DFT results

| compound | symmetry | theory | enthalpy of mixing ΔH_mix from the Cm end members Ag2HgSnS3Te and Li2HgSnS3Te [meV per atom] |
|---|---|---|---|
| LiAgHgSnS3Te | P1 | DFT (r2SCAN) | -0.983 |